DFT results

Crystal	Space group	Case	Method	Remark	Result
Au1 Cl1 Cs1 F2	C2/m	-	DFT-PBEsol	doubtful	hole effective mass (harmonic mean over directions) 3.676 m_0
intermetallic ZrAg2In4	P4/mmm	-	DFT-PBEsol	-	elastic stiffness c33 134.0 GPa; elastic stiffness c44 43.69 GPa; νH 0.296; polycrystalline longitudinal elastic wave velocity vl 4.005 km/s; isotropic aggregate VS 2.155 km/s; Debye temperature from elastic constants 257.9 K
intermetallic Mg6AgAl2	P-62m	-	DFT-r2SCAN	-	bulk modulus B 53 GPa
Cr3 In2 Se16 Ti3 Tl4	P-1	-	DFT-r2SCAN	-	formation energy from the elements -0.85 eV per atom
silver copper aluminum telluride AgCuAl2Te4	I-42m	at a temperature of 300 K	r2SCAN+rVV10	-	upper cut-off frequency enclosing 50% of the integrated spectral thermal conductivity κ(ω) 29 cm⁻¹; upper cut-off frequency enclosing 90% of the integrated spectral thermal conductivity κ(ω) 95 cm⁻¹
cubic CdS(110)/tetragonal HfO2(100) junction	-	-	r2SCAN+rVV10	-	work of interfacial separation 0.67 J m-2; d_min (film–substrate) 2.23 angstrom; interfacial dipole 1.13 eV
In3GaAs4	P-4m2	neutral In-on-Ga antisite, 32-atom cell, from the pure elements	vdW-DF3-opt2	doubtful: it includes the strain energy of another functional's geometry	ΔEf 0.20 eV
intermetallic Ti2Rh9Pd	P4/mmm	-	DFT-r2SCAN	-	ρλ along the worst axis 16.7 ×10⁻¹⁶ Ω m²
Al5 As3 Se3	Pmm2	-	DFT-r2SCAN	-	isochoric specific heat capacity (298 K) 0.408 kJ/(kg K)
HgC4N2H4Cl2	C2/m	-	r2SCAN+rVV10	-	energy above the hull (EAH) 259 meV atom⁻¹; atomization energy per atom 4.27 eV per atom; D_calc 3.50 g/cc; energy of formation including the spin-orbit interaction -0.182 eV per atom
intermetallic W2Al	P6_3/mmc	-	SevenNet-l3i5 (machine-learned potential)	-	formation energy from the elements 0.18 eV per atom
rubidium lanthanum indium bromide RbLaIn2Br6	R3	-	r2SCAN+rVV10	-	electron DOS effective mass 21 m_0; effective density of states in the conduction band at room temperature 2.3e+21 per cm³; E_CB2 − E_CB1 0.05 eV; hole effective mass mp* 3.3 m_0; hole DOS mass mdh 3.7 m_0; valence-band effective DOS at room temperature 1.8e+20 per cm³